{"compound": "GaAlPSb", "space_group": "P3m1", "method": "DFT-PBEsol", "unit cell volume [Å³]": 98.06, "number of formula units Z": 1}
{"compound": "WCo", "space_group": "P4/mmm", "method": "r²SCAN+rVV10", "unit cell volume (2 atoms) [Å³]": 25.50}
{"compound": "Li2HfN2", "space_group": "P-3m1", "method": "DFT-r2SCAN", "unit cell volume [Å³]": 49.40, "number of atoms in the cell": 5}
{"compound": "NdCdIn2", "space_group": "P4/mmm", "method": "DFT-r2SCAN", "unit cell volume [Å³]": 101.1, "number of atoms in the cell": 4}
{"compound": "TiTaAl4", "space_group": "Imma", "method": "SevenNet-0 (machine-learned potential)", "unit cell volume (Z = 4) [Å³]": 386.8}
{"compound": "Na8Al6Si6O25", "space_group": "R3", "method": "DFT-r2SCAN", "unit cell volume (hexagonal axes, 135 atoms) [Å³]": 2068}
{"compound": "RbPF6", "space_group": "Fm-3m", "method": "DFT-r2SCAN", "unit cell volume (Z = 4) [Å³]": 689.9}
{"compound": "Ca3S2Se", "space_group": "P-3m1", "method": "DFT-PBEsol", "unit cell volume [Å³]": 139.6, "number of atoms in the cell": 6, "volume per atom [Å³]": 23.27}
{"compound": "Na2ZrF6", "space_group": "P-31m", "method": "DFT-r2SCAN", "unit cell volume (9 atoms) [Å³]": 124.3}
{"compound": "Ba2OsBiO6", "space_group": "R-3", "method": "DFT-HSE06", "remark": "not the ground state", "unit cell volume (hexagonal axes) [Å³]": 458.0, "number of atoms in the cell": 30, "volume per atom [Å³]": 15.27}
{"compound": "ordered Ba0.5Sr0.5TiO3", "space_group": "Fm-3m", "method": "r²SCAN+D3", "unit cell volume [Å³]": 489.2, "number of atoms in the cell": 40}
{"compound": "Ba2AuAs", "space_group": "Fm-3m", "method": "r²SCAN+SOC", "unit cell volume (16 atoms) [Å³]": 507.8}
{"compound": "NbGeC2", "space_group": "P3m1", "method": "MACE-MPA-0 (machine-learned potential)", "unit cell volume (16 atoms) [Å³]": 209.3}
{"compound": "CaCu4Sn", "space_group": "F-43m", "method": "MACE-MPA-0 (machine-learned potential)", "unit cell volume (Z = 4) [Å³]": 383.1}
{"compound": "CrB-type NbB", "space_group": "Cmcm", "method": "DFT-r2SCAN", "unit cell volume [Å³]": 91.36, "number of atoms in the cell": 8, "volume per atom [Å³]": 11.42}
{"compound": "Zr2B", "space_group": "P6_3/mmc", "method": "DFT-r2SCAN", "unit cell volume [Å³]": 204.5, "number of atoms in the cell": 12}
{"compound": "hcp Er", "method": "vdW-DF-cx", "unit cell volume (2 atoms) [Å³]": 58.56}
{"compound": "TaNbAu4", "space_group": "Cmmm", "method": "DFT-r2SCAN", "unit cell volume [Å³]": 205.9, "number of formula units Z": 2}
{"compound": "TaSe2", "space_group": "Fmm2", "method": "optB88-vdW", "unit cell volume (Z = 4) [Å³]": 278.4, "volume per atom [Å³]": 23.20}
{"compound": "C28H14F10N4", "space_group": "P-1", "method": "r²SCAN+rVV10", "unit cell volume [Å³]": 589.7, "number of atoms in the cell": 56, "volume per atom [Å³]": 10.53}
{"compound": "RuCuAl2", "space_group": "P4/mmm", "method": "DFT-r2SCAN", "unit cell volume [Å³]": 52.12, "number of atoms in the cell": 4, "volume per atom [Å³]": 13.03}
{"compound": "Hf3Ir5B2", "space_group": "P4/mbm", "method": "DFT-r2SCAN", "unit cell volume (Z = 2) [Å³]": 288.0}
{"compound": "ordered BaZr0.5Ti0.5O3", "space_group": "P4mm", "method": "MACE-MPA-0 (machine-learned potential)", "unit cell volume [Å³]": 144.7, "number of atoms in the cell": 10}
{"compound": "Ba10V6O25", "space_group": "P-6", "method": "r²SCAN+rVV10", "unit cell volume [Å³]": 736.8, "number of atoms in the cell": 41}
{"compound": "Na", "space_group": "Im-3m", "method": "DFT-PBE", "unit cell volume (2 atoms) [Å³]": 72.58}
{"compound": "half-Heusler HfNiSn", "method": "revPBE+D3", "unit cell volume (12 atoms) [Å³]": 220.8}
{"compound": "Ti2Co3Ni", "space_group": "R-3m", "method": "DFT-r2SCAN", "unit cell volume (hexagonal axes, 18 atoms) [Å³]": 224.3}
{"compound": "Ta2O5", "space_group": "Cmmm", "method": "DFT-HSE06", "unit cell volume (14 atoms) [Å³]": 192.2}
{"compound": "Nb3AlCN3", "space_group": "Pmm2", "method": "DFT-r2SCAN", "unit cell volume [Å³]": 83.08, "number of atoms in the cell": 8, "volume per atom [Å³]": 10.38}
{"compound": "Co2Be", "space_group": "I4/mcm", "method": "DFT-PBE", "unit cell volume [Å³]": 114.4, "number of formula units Z": 4}
{"compound": "Sr2RhFeSn2", "space_group": "P-4m2", "method": "DFT-PBEsol", "remark": "not the ground state", "unit cell volume (Z = 1) [Å³]": 151.8, "volume per atom [Å³]": 25.31}
{"compound": "Ra(N3)2", "space_group": "I422", "method": "DFT-r2SCAN", "unit cell volume [Å³]": 257.6, "number of atoms in the cell": 14, "volume per atom [Å³]": 18.40}